Calculated properties

1. WRb2Cl6 (space group No. 225): GGA-PBE total magnetic moment 2.00 μB per formula unit
2. SnCaS2 (space group No. 59): vdW-DF-cx total magnetic moment 0.00 μB per formula unit